Calculated properties

Within HSE06, Ti6Tl2O (Fm-3m, cubic) is found to have a unit cell volume of 578.0 Å³, a number of atoms in the cell of 36 and a volume per atom of 16.05 Å³.
Within LDA, MgCdZn2O4 (Pm, monoclinic) is found to have a unit cell volume of 198.9 Å³ and a number of formula units Z of 2.
Mg3Rh4Ga (P4/mmm, tetragonal) was studied in rMS-RPBEl, where its unit cell volume (Z = 1) equals 117.0 Å³.
Within PBEsol, Rh2Zr3Cd (Fmmm) is found to have a unit cell volume of 500.3 Å³ and a number of atoms in the cell of 24.
Within PBEsol, RuAgCu2 (P3m1, trigonal) is found to have a unit cell volume of 53.39 Å³ and a number of atoms in the cell of 4.
BaRhSbO6 (P-31c, trigonal) was studied in r2SCAN, where its unit cell volume (18 atoms) equals 277.4 Å³.
TiNbAl (Imm2) was studied in PBEsol, where its unit cell volume equals 99.28 Å³ and its number of atoms in the cell equals 6.
Within r2SCAN, RbBeF3 (P212121, orthorhombic) is found to have a unit cell volume (20 atoms) of 320.0 Å³.
Within r2SCAN, La5Ni2Te (I4/mcm, tetragonal) is found to have a unit cell volume (Z = 4) of 907.8 Å³.
TlSrF5 (P4/mmm, tetragonal) was studied in r2SCAN, where its unit cell volume (Z = 1) equals 90.23 Å³.
CaAu2Sn2 (P4/nmm, tetragonal) was studied in r2SCAN, where its unit cell volume (10 atoms) equals 242.5 Å³ and its volume per atom equals 24.25 Å³.
Tl4HfS4 (P21/c, monoclinic) was studied in r²SCAN+rVV10, where its unit cell volume (Z = 4) equals 1034 Å³ and its volume per atom equals 28.71 Å³.
TiTe2 (titanium ditelluride) (P63mc, hexagonal) was studied in r²SCAN+D4, where its unit cell volume (6 atoms) equals 169.7 Å³.
CaPb2Br6 (P-62m, hexagonal) was studied in r²SCAN+rVV10, where its unit cell volume equals 251.5 Å³ and its number of formula units Z equals 1.
Within r2SCAN, Au5Zn2 (C2/c) is found to have a unit cell volume (28 atoms) of 464.7 Å³ and a volume per atom of 16.60 Å³.
Within PBE, zinc-blende gallium antimonide (F-43m, cubic) is found to have a unit cell volume of 239.8 Å³ and a number of formula units Z of 4.